{"formula": "monoclinic O5PPuRb", "sg": "C2/c", "xc": "DFT (r2SCAN)", "volume of the conventional unit cell [Å³]": 508.2, "number of formula units Z": 4, "volume per atom [Å³]": 15.88}
{"formula": "rhombohedral ordered Hg0.5Zn0.5Te", "sg": "R3m", "xc": "DFT (PBEsol)", "volume of the conventional unit cell (hexagonal axes) [Å³]": 374.3, "number of atoms in the cell": 12}
{"formula": "Ti5CoZn4", "sg": "P4/mmm", "xc": "DFT (PBEsol)", "volume of the conventional unit cell [Å³]": 144.3, "number of formula units Z": 1}
{"formula": "tetragonal ordered ZnTe0.5Se0.5", "sg": "I-42d", "xc": "hybrid DFT (HSE06)", "volume of the conventional unit cell [Å³]": 415.2, "number of atoms in the cell": 16, "volume per atom [Å³]": 25.95}
{"formula": "orthorhombic La2Ru2Zn", "sg": "Immm", "xc": "DFT (PBEsol)", "volume of the conventional unit cell [Å³]": 207.1, "number of atoms in the cell": 10, "volume per atom [Å³]": 20.71}
{"formula": "hexagonal Ga2PdRhTi2", "sg": "P-6m2", "xc": "DFT (r2SCAN)", "volume of the conventional unit cell [Å³]": 88.38, "number of atoms in the cell": 6, "volume per atom [Å³]": 14.73}
{"formula": "triclinic ordered PbS0.75Te0.25", "sg": "P-1", "xc": "PET-OMAD-S (machine-learned potential)", "volume of the conventional unit cell [Å³]": 220.4, "number of atoms in the cell": 8}
{"formula": "tetragonal AgMgZn2", "sg": "I4/mmm", "xc": "DFT (PBEsol)", "volume of the conventional unit cell [Å³]": 126.0, "number of atoms in the cell": 8}
{"formula": "rhombohedral Hf2IrMn3", "sg": "R-3m", "xc": "DFT (r2SCAN)", "volume of the conventional unit cell (hexagonal axes, Z = 3) [Å³]": 286.7}
{"formula": "tetragonal Ba6Lu2O18Ta3Tl", "sg": "I4/m", "xc": "HSEsol", "volume of the conventional unit cell [Å³]": 862.8, "number of formula units Z": 2}
{"formula": "trigonal InNPSc", "sg": "P3m1", "xc": "DFT (LDA)", "volume of the conventional unit cell [Å³]": 74.89, "number of atoms in the cell": 4, "volume per atom [Å³]": 18.72}
{"formula": "orthorhombic GeNi", "xc": "RPBE", "volume of the conventional unit cell [Å³]": 114.6, "number of formula units Z": 4, "volume per atom [Å³]": 14.32}
{"formula": "trigonal Al2Ba2O9SrTi", "sg": "P-3m1", "xc": "DFT (r2SCAN)", "volume of the conventional unit cell (15 atoms) [Å³]": 179.1}
{"formula": "orthorhombic HfO8Zr3", "sg": "Pmm2", "xc": "DFT (PBE)", "volume of the conventional unit cell [Å³]": 312.4, "number of formula units Z": 2, "volume per atom [Å³]": 13.01}
{"formula": "orthorhombic Ca2O4Os", "sg": "Cmce", "xc": "MACE-MPA-0 (machine-learned potential)", "volume of the conventional unit cell [Å³]": 358.9, "number of formula units Z": 4}
{"formula": "monoclinic SSeSn", "sg": "Pm", "xc": "MACE-MPA-0+D3(BJ) (machine-learned potential)", "volume of the conventional unit cell [Å³]": 287.5, "number of atoms in the cell": 12}
{"formula": "Ce5Zr2O12", "sg": "C2/m", "xc": "r2SCAN+U", "volume of the conventional unit cell (38 atoms) [Å³]": 581.0}
{"formula": "tetragonal Ag2HfRb2Te4", "sg": "P42/mcm", "xc": "DFT (r2SCAN)", "volume of the conventional unit cell [Å³]": 640.8, "number of atoms in the cell": 18}
{"formula": "Pb4CGe3", "sg": "Amm2", "xc": "DFT (PBEsol)", "volume of the conventional unit cell (Z = 2) [Å³]": 474.2, "volume per atom [Å³]": 29.64}
{"formula": "orthorhombic GeMg2Na2Se", "sg": "Pmm2", "xc": "SevenNet-l3i5 (machine-learned potential)", "remark": "doubtful: it relaxed to a cell whose proportions differ from the given one's by over 8%", "volume of the conventional unit cell (Z = 1) [Å³]": 165.4}
{"formula": "monoclinic La4RhSn4", "sg": "C2/m", "xc": "DFT (r2SCAN)", "volume of the conventional unit cell [Å³]": 1063, "number of atoms in the cell": 36}
{"formula": "K3Th4Ir10Si10", "sg": "I4/mmm", "xc": "r2SCAN+rVV10", "volume of the conventional unit cell (54 atoms) [Å³]": 1162}
{"formula": "tetragonal CrN2Nb2Ru", "sg": "P4mm", "xc": "DFT (r2SCAN)", "volume of the conventional unit cell (Z = 1) [Å³]": 69.07, "volume per atom [Å³]": 11.51}
{"formula": "cubic LiSbZn", "xc": "PET-OMAD-S (machine-learned potential)", "volume of the conventional unit cell (Z = 4) [Å³]": 249.5}